Simulation summary

compound; symmetry; system; method; remark; result
Zr2AgSi; P4/mmm; -; PET-MAD-S 1.6 (machine-learned potential); -; cell volume per atom 18 Å3/atom
La6Rh5; P-31m; -; r2SCAN; -; cell volume per atom 27 Å3/atom
LiNb2O5; Cmcm; (110) surface; r2SCAN; -; surface energy per unit area 0.8 J/m²
CaSn(AsO4)2; C2/m; -; r2SCAN; -; elastic constant C46 -8.9 GPa
HfTaRe; Imma; (101) surface plane; r2SCAN; -; surface energy per unit area 3.2 J/m²
SrPt3Sn2; P6/mmm; -; r2SCAN; -; theoretical E_gap with SO coupling 0.00 eV
K3TaSeTe3; R3m; +2.4% uniaxial strain along [1-100], other dimensions held; r2SCAN; -; frequency of the lowest Γ-point optical mode (negative values denote imaginary frequencies) 42.32 cm-1
BeAg2GeS4; I-42m; -; PBEsol; -; cell volume per atom 19 Å3/atom
Ni2MnO2(BO3); Pbam; -; r2SCAN+U; -; m_e* 3.00 m_e
calcium nitride fluoride (Ca2NF); Fd-3m; electron transport; r2SCAN + SOC; -; "maximum power factor per unit relaxation time (PF/τ) at 300 K 2.8 ×10¹⁰ W/(m K² s); maximum power factor per unit relaxation time (PF/τ) at 600 K 13 ×10¹⁰ W/(m K² s); maximum power factor per unit relaxation time (PF/τ) at 900 K 30 ×10¹⁰ W/(m K² s)"
HoPdGa; Pnma; (101) surface, ending in HoPd over Ho; r2SCAN; -; work function φ 3.3 eV
Rb3LaSb2Te6; C2/m; -; r2SCAN+rVV10; -; theoretical VBM–CBM gap 1.8 eV
melt-quenched amorphous Hf–Nb–La–Ti–O (15.9 at.% Hf, 7.3 at.% Nb, 6.6 at.% La, 3.3 at.% Ti and 66.8 at.% O); -; -; r2SCAN+rVV10; "a learned potential made the glass; this method failed its lab check; its conductivities tend to be low"; "κ_AF at 300 K 0.801 W m-1 K-1; 300 K thermal diffusivity 0.332 mm²/s"
rhombohedral lanthanum aluminium oxide; -; hydrogen at an interstitial site, in the growth that favours it most; r2SCAN with HSE06 band edges; further charges may be stable; formation energy with the Fermi level at midgap 1.84 eV
Ti2O3(SO4); C2/m; -; r2SCAN+rVV10; -; "crystal density 3.00 g/cc; formation energy ΔE_cp relative to the most competing phases 112 meV per atom; cohesion energy 5.77 eV per atom"
Na4SrF6; R-3c; -; r2SCAN; -; "ab-plane effective electron mass 0.66 m_e; electron effective mass m_e* along the c direction 0.67 m_e"